Calculated properties

Formula	Symmetry	Method	Result
RbCdYBr5Cl	P1	PBEsol	unit cell volume 325.0 Å³; number of formula units Z 1; volume per atom 36.11 Å³
K2CaNiF6	P4/mmm	PBE+U	conventional cell volume (10 atoms) 157.0 Å³
YPt2	Fd-3m	PET-OMat-S (machine-learned potential)	unit-cell volume 454.3 Å³; number of atoms in the cell 24
Al2NiTa	Fm-3m	r2SCAN	cell volume V 230.2 Å³; number of atoms in the cell 16
Ag2GeTe2Se	Cmc2_1	r2SCAN+rVV10	conventional cell volume (24 atoms) 691.2 Å³; volume per atom 28.80 Å³
Zr3ZnCeN6	Cmc2_1	r2SCAN	unit cell volume (44 atoms) 561.4 Å³
Ni4ZrHf2Si4	Immm	HSE06	volume of the unit cell 306.4 Å³; number of atoms in the cell 22
In2RhLi	Fm-3m	PBEsol	volume of the unit cell 265.3 Å³; number of formula units Z 4
NbTaBiGe2Sb	Imm2	PET-OMat-S (machine-learned potential)	unit cell volume 483.3 Å³; number of atoms in the cell 24
Zn2Ir	P-62m	PET-MAD-S 1.6 (machine-learned potential)	conventional cell volume 129.4 Å³; number of formula units Z 3
IrCo2Sc5	I4/mcm	r2SCAN	unit cell volume (32 atoms) 589.1 Å³
InV4C3	P6_3/mmc	PBE	cell volume (16 atoms) 177.8 Å³; volume per atom 11.11 Å³
nickel digermanide	Fm-3m	HISS	unit cell volume (Z = 4) 179.2 Å³; volume per atom 14.93 Å³
GaKGeO4	C2	PBEsol	volume of the conventional unit cell 679.4 Å³; number of formula units Z 6
MoMnS4Cl	P4/nmm	r2SCAN+rVV10	cell volume (14 atoms) 346.7 Å³; volume per atom 24.77 Å³
alpha-magnesium sesquicarbide	-	HSE06	unit cell volume 125.2 Å³; number of atoms in the cell 10
SnSi7C8	R3m	MACE-MPA-0 (machine-learned potential)	unit cell volume (hexagonal axes, 48 atoms) 538.1 Å³; volume per atom 11.21 Å³
cobalt	Fm-3m	PET-OMat-S (machine-learned potential)	cell volume V (4 atoms) 43.48 Å³
CuAlTe2	I-42d	HSEsol	volume of the conventional unit cell (Z = 4) 428.8 Å³
HfNi6Sn	P-6m2	PBEsol	cell volume V 99.44 Å³; number of formula units Z 1; volume per atom 12.43 Å³
FeAlP2O8	C2	r2SCAN+U	unit cell volume (Z = 2) 382.1 Å³
Zn8P12ON24	P-43m	r2SCAN	unit cell volume 516.1 Å³; number of atoms in the cell 45
NiRh4Si2	R-3m	r2SCAN	cell volume V (hexagonal axes) 278.2 Å³; number of atoms in the cell 21
ZrGa2-type Al2Ti	-	r2SCAN	unit cell volume 188.5 Å³; number of formula units Z 4
Sn2Se3S	Cm	SevenNet-l3i5+D3(BJ) (machine-learned potential)	unit cell volume (12 atoms) 304.1 Å³
Hg2SiSe4	I-4	MACE-MPA-0 (machine-learned potential)	volume of the unit cell 389.6 Å³; number of atoms in the cell 14
silicon diselenide	P-3m1	r2SCAN+rVV10	volume of the unit cell 65.04 Å³; number of formula units Z 1; volume per atom 21.68 Å³
SnMg2S3O	Cm	PBEsol	unit cell volume 298.3 Å³; number of formula units Z 2; volume per atom 21.31 Å³
GeSi4C5	R3m	r2SCAN	volume of the conventional unit cell (hexagonal axes) 319.2 Å³; number of formula units Z 3
C6H8As2O4S	P2_1/m	rVV10	unit cell volume 569.8 Å³; number of formula units Z 2
FrLiZnTeSe	C2221	PBEsol	unit-cell volume (Z = 4) 568.3 Å³
Ir2Sc4Si	R-3m	r2SCAN	unit cell volume (hexagonal axes, Z = 3) 394.6 Å³; volume per atom 18.79 Å³